{"formula": "CuPdF4", "sg": "P21/c", "xc": "r²SCAN", "total spin moment per formula unit [μB]": 1.00}
{"formula": "Cr3Ir13", "sg": "Amm2", "xc": "HSE06", "remark": "doubtful; another spin order may be lower", "total magnetic moment [μB/formula unit]": 6.48}
{"formula": "CaMg4GeSi2", "sg": "P4/mmm", "xc": "r²SCAN", "total spin moment per formula unit [μB]": 0.00}
{"formula": "NiUS3", "sg": "Pnma", "xc": "r²SCAN", "total magnetization per formula unit [μB]": 2.0}
{"formula": "LiCe2I6", "sg": "P-1", "xc": "r2SCAN+rVV10", "magnetic moment [μB/formula unit]": 3.00}
{"formula": "SrNi3O6", "sg": "Cm", "xc": "r2SCAN+rVV10", "M_tot [μB per formula unit]": 0.00}
{"formula": "Er8MnAl7O24", "sg": "P-1", "xc": "r2SCAN0", "remark": "4f moments left out; the magnetic order is undecided", "net moment [μB/formula unit]": 4.0}
{"formula": "YCoSi", "sg": "P4/nmm", "xc": "r2SCAN+SOC", "net moment [μB/formula unit]": 0.18}
{"formula": "YMn2Si2", "sg": "Fmmm", "xc": "r2SCAN+rVV10", "remark": "another spin order may be lower", "net moment per formula unit [μB]": 4.42}
{"formula": "TlInO2F2", "sg": "F222", "xc": "r²SCAN", "magnetic moment per formula unit [μB]": 0.00}
{"formula": "Ti2OsPd2", "sg": "I4/mmm", "xc": "r²SCAN", "magnetic moment per formula unit [μB]": 0.00}
{"formula": "La2V3Ge4", "sg": "P21/c", "xc": "r²SCAN", "magnetic moment [μB/formula unit]": 0.00}
{"formula": "Sr2Ca4SnGeS8", "sg": "Cm", "xc": "r2SCAN+rVV10", "total spin moment [μB per formula unit]": 0.00}
{"formula": "Co3Fe", "sg": "R-3m", "xc": "PBEsol", "remark": "another spin order may be lower", "magnetic moment [μB per formula unit]": 7.29}
{"formula": "Li2Ra2AcN3", "sg": "P3m1", "xc": "rev-vdW-DF2", "total magnetic moment [μB per formula unit]": 0.00}
{"formula": "Ba2Cu2Cr2TeS5", "sg": "Pm", "xc": "r²SCAN", "remark": "another spin order may be lower", "magnetic moment [μB/formula unit]": 6.0}
{"formula": "Li2EuTe2", "sg": "P-3m1", "xc": "r2SCAN+rVV10", "remark": "the magnetic order is undecided", "net magnetic moment [μB/formula unit]": 7.0}
{"formula": "Sr2Hg3Mn7O14", "sg": "C2/m", "xc": "PBE+U", "remark": "another spin order may be lower", "total magnetic moment [μB per formula unit]": 26.99}
{"formula": "YWN3", "sg": "R3c", "xc": "r²SCAN", "magnetic moment [μB per formula unit]": 0.00}
{"formula": "AgGa", "sg": "R-3m", "xc": "r²SCAN", "magnetic moment [μB per formula unit]": 0.00}
{"formula": "V4FeS4", "sg": "I4/m", "xc": "r²SCAN", "remark": "another spin order may be lower", "net magnetic moment [μB per formula unit]": 1.68}
{"formula": "VO(NO3)2", "sg": "P4/ncc", "xc": "r2SCAN+U+rVV10", "remark": "the magnetic order is undecided", "total magnetic moment [μB/formula unit]": 0.00}
{"formula": "Ca4SnAs4", "sg": "P-421c", "xc": "r2SCANh", "total magnetization per formula unit [μB]": 0.00}
{"formula": "Zr5Co2Au", "sg": "I4/mcm", "xc": "r²SCAN", "magnetic moment [μB per formula unit]": 0.00}
{"formula": "Cs2CdGeS4", "sg": "Pca21", "xc": "r2SCAN+rVV10", "total magnetic moment [μB/formula unit]": 0.00}
{"formula": "BaYb2O4", "sg": "Pnma", "xc": "r²SCAN", "remark": "the magnetic order is undecided", "net magnetic moment [μB per formula unit]": 2.00}
{"formula": "RbCd(NO2)3", "sg": "R3", "xc": "r²SCAN", "total spin moment [μB per formula unit]": 0.00}
{"formula": "CaMnF6", "sg": "C2/m", "xc": "r2SCAN+SOC", "remark": "other calculations of this phase find no net moment", "total magnetization per formula unit [μB]": 3.00}
{"formula": "NaPaSe2", "sg": "R-3m", "xc": "r2SCAN+rVV10", "M_tot [μB per formula unit]": 0.00}
{"formula": "Ba2ZnP2", "sg": "Ibam", "xc": "r²SCAN", "total magnetic moment [μB per formula unit]": 0.00}
{"formula": "SrPu2O8", "sg": "C2/m", "xc": "r²SCAN", "net moment [μB/formula unit]": 0.00}
{"formula": "Sr2NbMoO6", "sg": "P21/c", "xc": "r2SCAN+U", "magnetic moment per formula unit [μB]": 0.00}